First-principles data

| crystal | space group | method | remark | long-wavelength transverse optical (TO) phonon frequency [cm⁻¹] |
|---|---|---|---|---|
| Cs2AgBiBr6 | Fm-3m | r²SCAN+rVV10 | the highest polar mode's | 150 |